DFT results

[r²SCAN+U] bismuth nickel protactinium oxide (BiNiPaO6) in P312: sizes of spin moments (with spin-orbit coupling, Ni) = 1.70 μB
[r2SCAN] YbAg3P2S8 in C2/c: sizes of spin moments (with spin-orbit coupling, Yb) = 0.51 μB
[r2SCAN] MnPa4O10 in I4/m: sizes of spin moments (with spin-orbit coupling, Mn) = 4.40 μB, sizes of spin moments (with spin-orbit coupling, Pa) = 0.26 μB, net spin moment (with spin-orbit coupling) = 3.55 μB per formula unit
[r²SCAN+rVV10] cesium plutonium zirconium telluride (Cs3Pu2ZrTe6) in C2/m: sizes of spin moments (with spin-orbit coupling, Pu) = 4.91 μB, sizes of spin moments (with spin-orbit coupling, Zr) = 0.34 μB